DFT-r2SCAN predicts that ordered CdS₀.₂₅Se₀.₅Te₀.₂₅ (Pmm2, #25) has a me* of 0.10 m₀.
DFT-r2SCAN predicts that ordered Cs₁.₅Na₀.₅MgPb (Pm, #6) has a me* of 0.21 m₀.
DFT-r2SCAN gives Ba4ErRu3O12 (Cm) a me* of 7.50 m₀.
DFT-r2SCAN predicts that RbAcCr2O8 (P-3m1) has a me* of 3.30 m₀.
GLLB-SC gives CaMgSe₂ (R3m, #160) a me* of 0.73 m₀.
r2SCAN, without spin-orbit coupling, over all directions predicts that Ca₃Al₂Ge₃O₁₂ (I4₁/acd, #142) has a me* of 0.43 m₀.
r2SCAN+rVV10 predicts that C10H12IN3O6S (P21/m) has a me* of 36.00 m₀.
r2SCAN+U predicts that MnP3O9 (Cc) has a me* of 18.00 m₀.
rev-vdW-DF2 gives N (P42/mnm) a me* of 1.40 m₀.
r2SCAN+D3(BJ) gives GaTaO₄ (gallium tantalate) (F4̄3m, #216) a me* of 0.74 m₀.
r2SCAN+rVV10 predicts that Cs₂PCl₇ (Fm3̄m, #225) has a me* of 0.45 m₀.
HLE17 gives RbNaSc2S4 (P-6m2) a me* of 1.05 m₀.
r2SCAN+rVV10 predicts that CsBa₂PaS₅ (Immm, #71) has a me* of 4.80 m₀.
r2SCAN+rVV10 gives NdBiI₆ (C2, #5) a me* of 1.10 m₀.
r2SCAN+rVV10 predicts that C₁₂H₁₄O₁₀ (P1̄, #2) has a me* of 7.10 m₀.
r2SCAN+rVV10 predicts that CsNaSeCl₆ (P312, #149) has a me* of 6.00 m₀.